With r2SCAN+rVV10, we obtain for InNaSe2 (R-3m) a unit cell volume (hexagonal axes) of 283.9 Å³ and a number of formula units Z of 3.

With hybrid DFT (HSE06), we obtain for B2F8LiNa (R32) a unit cell volume (hexagonal axes) of 410.8 Å³ and a number of atoms in the cell of 36.

With r2SCAN+rVV10, we obtain for GeSb2STe3 (R3m) a unit-cell volume (hexagonal axes) of 613.8 Å³ and a number of atoms in the cell of 21.

Calculations on NaPb2Se3 (Immm) with DFT (r2SCAN) yield a unit-cell volume of 327.2 Å³ and a number of formula units Z of 2.